Computed values

Hf9TaNb2O3 (#164) / PBEsol (remark: doubtful: the cell and its end members may not have kept one structure) / formation energy referenced to the Pm-3m phases of Hf3NbO and Hf3TaO -0.319 meV per atom